First-principles data

formula & space group & case & theory & WF [eV] \\
\hline
Hf₄N₅Ta (001) surface & I4/m & - & r2SCAN & 2.31 \\
B₂Ba₂CaPt₇ (0001) surface & R3̄m & outermost layer half a plane of Pt, subsurface Ba & r2SCAN & 2.32 \\
Al₃Fe₄ & - & slab cut parallel to the (001) plane, about 10 Å thick ({100} on the underlying cubic axes), with In for the outermost Al & PBEsol & 3.99 \\
N₃SiV₄ (101̄0) surface & P6₃/mmc & - & PBEsol & 3.93 \\
CrFe₂Rh (001) surface & I4/mmm & outermost layer 2 Fe, subsurface CrRh & r2SCAN & 4.35 \\
Zr2ZnC & P63/mmc & (10-10) surface & r2SCAN & 3.25 \\
Li2Cu5Be6 & R-3m & (0001) surface & r2SCAN & 2.96 \\
Pd₂Si₂Tb (001) surface & I4/mmm & outermost layer half a plane of Tb, subsurface Si & r2SCAN & 2.86 \\
Ta₃W & - & slab cut parallel to the (110) plane, about 9 Å thick, with Re for the outermost W & HISS & 4.90 \\
AgGaSr (101̄0) surface & P6̄m2 & outermost layer Ag, subsurface Ga & r2SCAN & 3.97 \\
Pd₅Se (010) surface & C2/m & outermost layer Pd₅Se, subsurface Pd₅Se & r2SCAN & 5.00 \\
Nb₂O₆Sc (010) surface & P2₁/c & - & r2SCAN & 4.41 \\
AgCa₂Pt₂ (011) surface & Immm & outermost layer Ag, subsurface Pt & r2SCAN & 4.01 \\
B₆C₃Th₂Y (0001) surface & P6/mmm & - & r2SCAN & 2.89 \\
Be₂Mn (101̄0) surface & P6₃/mmc & outermost layer 2 Be, subsurface 2 Be and 2 Be & r2SCAN & 4.97 \\
InMnTi₂ (110) surface & P4/mmm & 4.3 Å film & r2SCAN & 4.42 \\
Nb₃NiS₆ (101̄0) surface & P6₃22 & outermost layer half a plane of Nb₂S₄, subsurface NiNb₂S₄ & r2SCAN & 4.51 \\
Se₆Sn₂V & R3̄ & 2D sheet, 2 layers & optB88-vdW & 5.97 \\
Al₂BaGe₂ (202̄1) surface & P3̄m1 & - & r2SCAN & 2.83 \\
IrRh₄Zr (111) surface & Cmmm & - & r2SCAN & 4.36 \\
AlBi₁₂O₂₀ (110) surface & I23 & - & r2SCAN & 5.25 \\
IrSiTi (210) surface & Pnma & - & r2SCAN & 4.65 \\
α-PTa₃ (120) surface & - & - & r2SCAN & 4.05 \\
Ag₆BaSn₂ (103) surface & P4/mmm & - & r²SCAN+rVV10 & 4.02 \\
Al₂CTi₆ (202̄1) surface & P3̄m1 & - & r2SCAN & 4.09 \\
Au₆Ca₂Sb (0001) surface & P3̄m1 & - & r2SCAN & 3.46 \\
AuMg₂PtSc₂Zn₂ (001) surface & P4̄m2 & outermost layer AuZn, subsurface ScMg & r2SCAN & 4.28 \\
N₅Sc₄Ti (310) surface & I4/m & - & r2SCAN & 2.53 \\
ordered NiGe₀.₂₅Si₀.₇₅ (100) surface & Pm & outermost layer Ge, subsurface Ni & r2SCAN & 4.81 \\
NSnTi₂ (112̄0) surface & R3m & 6.1 Å film & HSE12s & 3.74 \\
GaTiZn (112̄0) surface & P6̄m2 & 8.4 Å film & rev-vdW-DF2 & 4.63 \\
BaAg8 & Cmcm & (100) surface & PBEsol & 4.00 \\